Simulation summary

Within DFT-LDA, FeReP(010) (space group #62) (7.5 Å thick) is found to have an electron work function of 4.9 eV. Within r2SCAN meta-GGA, FeNiPtCu (space group I-4m2) is found to have an unsigned on-site spin magnetic moment (Fe, w/ SOC) of 3.28 μ_B, an unsigned on-site spin magnetic moment (Ni, w/ SOC) of 0.69 μ_B, an unsigned on-site spin magnetic moment (Pt, w/ SOC) of 0.32 μ_B and a total spin magnetization with SOC of 4.14 μB per formula unit. Within BLYP, AlNb (space group #123) is found to have a density of electronic states g(E) within roughly 0.4 eV on either side of the Fermi level of 0.590 states/eV per atom, a second-order elastic constant C11 of 267.1 GPa, a second-order elastic constant C12 of 42.50 GPa, a second-order elastic constant C13 of 93.50 GPa, a second-order elastic constant C33 of 187.4 GPa and a second-order elastic constant C44 of 81.52 GPa. Within r2SCAN meta-GGA, CuIn2AsS2 (space group I-4m2) is found to have a vibrational free energy F_vib at T = 50 K of 30 meV atom⁻¹, a vibrational free energy F_vib at T = 100 K of 25 meV atom⁻¹, a vibrational free energy F_vib at T = 298 K of -29 meV atom⁻¹, a vibrational free energy F_vib at T = 600 K of -172 meV atom⁻¹ and a vibrational free energy F_vib at T = 1000 K of -420 meV atom⁻¹. Within r2SCAN meta-GGA, PtMgLa4 (space group #216) is found to have a main component Vzz of the EFG tensor at Mg of 0.29 ×10²¹ V/m², an EFG asymmetry parameter η at the Mg site of 0.00, an absolute value of eQV_zz/h at the magnesium nucleus of 1.39 MHz and a highest-frequency Mg NQR line of 0.417 MHz. Within r2SCAN meta-GGA, MgSr2S3 (space group #164) is found to have an energy above hull (E_hull) of 71 meV atom⁻¹, an atomization energy per atom of 4.49 eV per atom and a density of 3.41 g cm⁻³. Ba2PdTiO6 (space group Fm-3m) was studied in r2SCAN + SOC (remark: The undoped crystal's own electrons and holes change the coefficient by 10 μV/K or more up to 10¹⁹ per cm³ at 600 K and up to 10²⁰ at 900 K, and the second set's often at heavier doping and lower temperature too. Those values, of which some even have their sign reversed, hang on the gap, and on giving electrons and holes the same relaxation time. r2SCAN usually makes a gap too narrow. HSE06 gives these bands a gap of 2.05 eV), where its intrinsic carrier concentration at 600 K equals 2.5e+17 cm⁻³ and its intrinsic carrier concentration at 900 K equals 6.2e+18 cm⁻³. Electrons in the conduction band of BeZnS2 (space group #122) was studied in HSE06 + SOC, where its maximum power factor per unit relaxation time (PF/τ) for Seebeck magnitudes ≥ 100 μV/K at room temperature equals 2.8 ×10¹⁰ W/(m K² s) and its maximum power factor per unit relaxation time (PF/τ) for Seebeck magnitudes ≥ 100 μV/K at 600 K equals 21 ×10¹⁰ W/(m K² s). SnPt4Ca (space group #216) was studied in r2SCAN meta-GGA, where its main component Vzz of the EFG tensor at Ca equals 0.00 ×10²¹ V/m² and its main component Vzz of the EFG tensor at Sn equals 0.00 ×10²¹ V/m². Within r2SCAN+rVV10 with HSE06 band edges, an As-on-In antisite (As(In)) in chalcopyrite In0.5Al0.5As is found to have a number of unpaired electrons per defect of charge +2 of 0.00, a number of unpaired electrons per defect of charge +1 of 1 and a number of unpaired electrons per defect of charge 0 of 0.00. Si on the N site (Si(N)) in H6NC2OCl (space group #11) (site fraction 1/4) was studied in DFT (PBEsol), where its calculated largest energy gap near the Fermi level equals 2.066 eV and its calculated HOMO-LUMO gap equals 0.961 eV. ZrPd5Ga2 (space group I4/mmm) was studied in r2SCAN meta-GGA, where its wavelength of the dip in R(λ) equals 650 nm and its reflectivity at the dip wavelength equals 48 %. Zn3CuSc3 (space group #44) was studied in r2SCAN meta-GGA, where its magnetic moment per atom equals 0.1 μ_B/atom. LiNiGaF6 (space group P42nm) was studied in r2SCAN+U, where its volume per atom equals 11 Å3/atom. ordered CuGa2S3I0.5Br0.5 (space group #1) (at p = 3 GPa) was studied in r2SCAN meta-GGA (remark: doubtful), where its effective mass of electrons equals 0.27 m_0. Mg3Mn3O10B2 (space group #1) was studied in r2SCAN+U, where its magnetic moment per atom equals 0.0 μ_B/atom. In0.8125Ga0.1875P/AlAs on GaAs(001) was studied in HSE06 + SOC, where its Ec(AlAs) - Ec(In0.8125Ga0.1875P) equals 0.217 eV, its Ev(In0.8125Ga0.1875P) - Ev(AlAs) equals 0.191 eV, its calculated band gap Eg of In0.8125Ga0.1875P equals 1.56 eV and its calculated band gap Eg of AlAs equals 1.97 eV. TiBa2S4 (space group #62) was studied in r2SCAN+rVV10, where its constant-volume specific heat capacity at 298 K equals 0.354 kJ/(kg K). Mobile holes (h⁺) in In2S3 (space group #44) was studied in r2SCAN + SOC, where its Seebeck coefficient α for a doping density of 1e+18/cm³ at 900 K equals 708 μV/K, its Seebeck coefficient α for a doping density of 1e+19/cm³ at 900 K equals 518 μV/K, its Seebeck coefficient α for a doping density of 1e+20/cm³ at 900 K equals 321 μV/K and its Seebeck coefficient α for a doping density of 1e+21/cm³ at 900 K equals 130 μV/K. anti-Ruddlesden-Popper Sr4Sb2O (space group I4/mmm) was studied in r2SCAN+rVV10, where its electron effective mass in the ab plane equals 0.19 m_0 and its electron effective mass along the c axis equals 0.89 m_0. Within r2SCAN meta-GGA, RuMn5Nb6 (space group #71) is found to have a mean Nb Bader volume of 14.0 Å^3, a mean Mn Bader volume of 14.1 Å^3 and a mean Ru Bader volume of 18.9 Å^3. Ga3Cu8Ti5 (space group #221) was studied in PBEsol, at 300 K with vibrations, where its mean atomic volume at room temperature from the PBEsol functional with lattice vibrations equals 13.54 Å3/atom. Within r2SCAN+rVV10 with HSE06 band edges, Mo0.25W0.75Se2/MoSeS bilayer (remark: this method failed a lab check: barrier for holes) is found to have an Ev(MoSeS) - Ev(Mo0.25W0.75Se2) of -0.928 eV. C9H14O5 (space group #4) was studied in r2SCAN+rVV10, where its energy above hull (E_hull) equals 190 meV atom⁻¹, its atomization energy per atom equals 4.58 eV per atom and its density equals 1.45 g cm⁻³. Within r2SCAN+U+rVV10, Na2Mn2(C2O4)3·2H2O (space group P21/c) is found to have a single-crystal elastic constant C46 of 1.3 GPa. Ag3BaSb2(110) (space group #12) (8.8 Å thick) was studied in DFT (PBEsol), where its density of electronic states g(E) within roughly 0.2 eV on either side of the Fermi level equals 0.234 states/eV per atom. Within r2SCAN+rVV10, PdSb2F12 (space group #2) is found to have a compression modulus of 23 GPa. AgAu (space group P4/mmm) (3 + 3 superlattice) was studied in WC, where its density of electronic states g(E) within roughly 0.4 eV on either side of the Fermi level equals 0.290 states/eV per atom. Within r2SCAN meta-GGA, TaCu3TeSe2S (space group #8) (temp. 600 K) is found to have a phononic part of the thermal conductivity for heat flow along the crystallographic a axis of 2.0 W m⁻¹ K⁻¹, a lattice contribution to the b-axis thermal conductivity of 2.1 W m⁻¹ K⁻¹ and a κph ∥ c of 2.0 W m⁻¹ K⁻¹. Within HSE06 hybrid DFT, U2MgCa3N6 (space group #12) is found to have a calculated energy gap of 2.2 eV. Bi3RbS5 (space group #62) was studied in r2SCAN+rVV10, where its rubidium phonon band centre equals 64 cm^-1, its bismuth phonon band centre equals 76 cm^-1 and its sulfur phonon band centre equals 193 cm^-1. Within PBEsol+DMFT at 600 K with no U on the anions, paramagnetic, at long wavelengths, V3Fe2ZnO11 (space group #2) (remark: with a gap that is probably too wide) is found to have a n(ω→0) from DMFT of 2.319.